DFT results

## Ca<sub>2</sub>HgAs<sub>2</sub> (Cmc2<sub>1</sub>)
HSE06 results
unit-cell volume (20 atoms): 510.2 Å³

## Ag5Sn (R32)
r2SCAN results
unit-cell volume (hexagonal axes): 328.5 Å³
number of formula units Z: 3
volume per atom: 18.25 Å³